Computed values

crystal; space group; theory; remark; result
AlSi6; Pmm2, orthorhombic; r2SCAN meta-GGA; -; conventional cell volume (77 atoms) 1519 Å³
chalcopyrite CdSnAs2; I-42d; HISS; -; "unit-cell volume 445.2 Å³; number of atoms in the cell 16"
ZnMn2O3; P-4m2; HSE06 hybrid DFT; -; "unit cell volume 152.5 Å³; number of formula units Z 2"
cubic cobalt monogermanide; -; RPBE; -; "unit cell volume 102.0 Å³; number of atoms in the cell 8"
MnV; Pm-3m; SevenNet-l3i5 (machine-learned potential); -; "unit cell volume 23.77 Å³; number of atoms in the cell 2; volume per atom 11.88 Å³"
Zr6Ga2C; P21/c, monoclinic; r2SCAN meta-GGA; -; "volume of the conventional unit cell 356.8 Å³; number of atoms in the cell 18; volume per atom 19.82 Å³"
WP4; C2/m, monoclinic; PET-OMat-S (machine-learned potential); -; "unit cell volume (10 atoms) 164.8 Å³; volume per atom 16.48 Å³"
strontium thiogallate; Fddd, orthorhombic; r²SCAN+rVV10; -; "unit cell volume 5206 Å³; number of atoms in the cell 224; volume per atom 23.24 Å³"
LaIr2Be2; I4/mmm; r2SCAN meta-GGA; -; unit cell volume (Z = 2) 160.4 Å³
Hf2TiGeO8; C222; SCAN+rVV10; -; "volume of the unit cell 294.4 Å³; number of atoms in the cell 24"
SrGaGeH; P3m1, trigonal; r2SCAN meta-GGA; -; conventional cell volume (4 atoms) 76.76 Å³
MgCaO2; R-3m, rhombohedral; DFT-LDA; -; "unit cell volume (hexagonal axes) 132.6 Å³; number of formula units Z 3"
Cr5Co; Cmmm, orthorhombic; DFT (PBEsol); not the ground state; "unit-cell volume 132.6 Å³; number of formula units Z 2"
Hf3N2; C2/m, monoclinic; r²SCAN+D3(BJ); -; "unit cell volume (Z = 2) 137.3 Å³; volume per atom 13.73 Å³"
Ca2AuScO4; P4/mmm, tetragonal; DFT (PBE); -; "unit cell volume 113.2 Å³; number of atoms in the cell 8"
half-Heusler PdMnSb; F-43m; WC; -; "unit cell volume (12 atoms) 231.2 Å³; volume per atom 19.27 Å³"
ordered Li2TlAlSe1.5S2.5; P1, triclinic; DFT (PBEsol); -; "volume of the conventional unit cell 363.5 Å³; number of atoms in the cell 16"
Pd5InP; P4/mmm, tetragonal; r2SCAN meta-GGA; -; volume of the conventional unit cell (Z = 1) 108.5 Å³
AgBiSeTe; R3m, rhombohedral; MACE-MPA-0 (machine-learned potential); -; conventional cell volume (hexagonal axes, Z = 3) 408.8 Å³
Fe3Co4Si; I41/amd, tetragonal; MACE-MPA-0 (machine-learned potential); -; "unit cell volume 362.1 Å³; number of atoms in the cell 32"
PdCo2Ni; P21/m, monoclinic; DFT (PBEsol); -; "unit-cell volume (8 atoms) 92.45 Å³; volume per atom 11.56 Å³"
cobalt distannide; C2/m, monoclinic; r2SCAN meta-GGA; -; "volume of the conventional unit cell 775.1 Å³; number of formula units Z 12"
In5N3As2; C2, monoclinic; SevenNet-0 (machine-learned potential); -; "unit cell volume (Z = 2) 410.7 Å³; volume per atom 20.53 Å³"
PaO(IO4); P212121, orthorhombic; r2SCAN meta-GGA; -; "cell volume 386.7 Å³; number of formula units Z 4"